DFT results

diamond-cubic carbon, interstitial bromine diffusion, charge state -1 by RPA+ on HSE06's orbitals (remark: r2SCAN's barrier changed by +0.36 eV from the smaller supercell to the larger, so it may not be converged in the cell's size; r2SCAN's value in the smaller cell, where this and the later corrections are taken, differs from the larger cell's by 0.38 eV; HSE06's own value at that k-point differs by 0.67 eV from that with the cell's usual sampling, so the defect's levels disperse or its state differs; not checked against measurements) -> barrier to long-range migration in 3D 5.60 eV
Ag2HgSnSe4 in Pmn21, Hg vacancy by r²SCAN+rVV10 with HSE06 band edges -> no. of unpaired electrons for defect charge 0 0.00, no. of unpaired electrons for defect charge -1 1, no. of unpaired electrons for defect charge -2 0.00